Cu2InAlSe2S2 in P1, #1 was studied in AMSET without the carriers' screening of phonons (r²SCAN's bands fitted to HSE06's, with spin-orbit coupling), where its share of polar phonons in the pure crystal's scattering of electrons at 600 K equals 95 %, its ratio of the best axis's peak power factor with electrons at 600 K by AMSET to the worst axis's at that doping equals 1.2, its peak power factor with electrons at 600 K by AMSET along the best axis equals 6.5 μW/(cm K²), its conductivity with 10¹⁹ electrons per cm³ at 600 K by AMSET equals 169 S/cm and its mobility with 10¹⁹ electrons per cm³ at 600 K by AMSET equals 106 cm²/(V s).

The (11-20) face of BaRh2Zn in R-3m, #166 (11.1 Å film) was studied in HISS+SOC, where its density of states within about 0.2 eV of the Fermi level equals 0.252 states/eV per atom.

Within a dielectric-dependent hybrid with spin–orbit coupling, the BaHf0.75Ti0.25O3–potassium niobate heterointerface, coherently strained to (001)-oriented LaAl0.25Lu0.75O3 is found to have a hole barrier from the first layer into the second of -0.571 eV, a calculated first layer's gap of 4.488 eV and a calculated second layer's gap of 2.728 eV.

Within r²SCAN+U, Ba3SrCo4O12 in Pm, #6 is found to have an energy above hull of 9 meV/atom and a density of 5.91 g/cm³.